Within DFT (r2SCAN), Li3OCl (P63/mmc) is found to have a unit-cell volume of 144.6 Å³ and a number of atoms in the cell of 10.
Co2Ga2Ge (P-3m1) was studied in DFT (LDA), where its volume of the conventional unit cell equals 64.35 Å³ and its number of atoms in the cell equals 5.
Cs2RbTaS2Se2 (Cmm2) was studied in hybrid DFT (HSE06), where its cell volume V (32 atoms) equals 1233 Å³.
Within rVV10, C4H6N4O3S2 (P-1, triclinic) is found to have a cell volume of 402.0 Å³ and a number of atoms in the cell of 38.
Within DFT (PBEsol), BaSr2AlO (P4/mmm, tetragonal) is found to have a conventional cell volume of 140.4 Å³ and a number of formula units Z of 1.
Within DFT (PBE), vacancy-ordered double perovskite cesium hexachlorostannate(IV) (Fm-3m, cubic) is found to have a volume of the conventional unit cell (Z = 4) of 1245 Å³.
Cu2Pd3Te4 (P1) was studied in r2SCAN+rVV10, where its cell volume V equals 199.1 Å³ and its number of formula units Z equals 1.
Y2Hf3 (Cmcm, orthorhombic) was studied in DFT (r2SCAN), where its volume of the conventional unit cell equals 539.0 Å³, its number of formula units Z equals 4 and its volume per atom equals 26.95 Å³.
Within DFT (r2SCAN), GdAsO (Amm2, orthorhombic) is found to have a cell volume V (Z = 8) of 457.7 Å³.
LiYCu4 (F-43m) was studied in DFT (LDA), where its conventional cell volume equals 334.3 Å³ and its number of formula units Z equals 4.
Within PET-OMAD-S (machine-learned potential), NaAlH4 (I41/a) is found to have a conventional cell volume of 263.8 Å³ and a number of formula units Z of 4.
Within DFT (LDA), KRbCu2O3 (R-3m, rhombohedral) is found to have a volume of the conventional unit cell (hexagonal axes, Z = 3) of 466.8 Å³.